Calculated properties

Within HISS, YHf$_{2}$Al$_{6}$ in P6/mmm is found to have a mean atomic volume of 18.3 Å3/atom.